Task: estimate the r2SCAN+rVV10 result for C2/m CuAl(11-2) on I4/mmm CaO2(001).
Answer: shortest interfacial contact distance 1.71 Å and interface dipole barrier 0.856 eV

Task: estimate the r2SCAN+rVV10 result for RuO2(100) deposited on cubic ZrO2(111).
Answer: shortest interfacial contact distance 1.90 Å and interface dipole barrier 0.09 eV

Task: estimate the r2SCAN+rVV10 result for P63/mmc NiAs(10-10) on P3121 Te(10-10).
Answer: shortest interfacial contact distance 2.52 Å and interface dipole barrier 0.41 eV

Q: What does r2SCAN+rVV10 give for FeRh(110) deposited on TiS2(0001)?
A: The shortest interfacial contact distance is 2.33 Å and the interface dipole barrier is -1.06 eV.

Q: What does r2SCAN+rVV10 give for TiN(100) deposited on Cu2CdSiS4(010)?
A: The shortest interfacial contact distance is 1.95 Å and the interface dipole barrier is -1.03 eV.

Q: What does r2SCAN+rVV10 give for PtGe(101) deposited on YPtSb(110)?
A: The shortest interfacial contact distance is 2.54 Å and the interface dipole barrier is 1.26 eV.

Q: What does r2SCAN+rVV10 give for LaZn(110) deposited on HoAuSn(110)?
A: The shortest interfacial contact distance is 2.60 Å and the interface dipole barrier is -0.888 eV.

Q: What does r2SCAN+rVV10 give for I41/amd Mo2N(001) on F-43m LuNiSb(110)?
A: The shortest interfacial contact distance is 2.24 Å and the interface dipole barrier is -0.266 eV.

Task: estimate the r2SCAN+rVV10 result for Au(111) deposited on As2O5(101).
Answer: shortest interfacial contact distance 2.18 Å and interface dipole barrier -1.08 eV

Q: What does r2SCAN+rVV10 give for hexagonal NbN(10-10) deposited on monoclinic Al2O3(100)?
A: The shortest interfacial contact distance is 1.95 Å and the interface dipole barrier is 0.46 eV.

Task: estimate the r2SCAN+rVV10 result for P42/mnm IrO2(110) on Pnnm PtO2(110).
Answer: shortest interfacial contact distance 1.97 Å and interface dipole barrier -0.96 eV

Q: What does r2SCAN+rVV10 give for Fm-3m TiC(100) on Pm-3m Ca3PN(100), fit 2?
A: The shortest interfacial contact distance is 1.85 Å and the interface dipole barrier is 1.93 eV.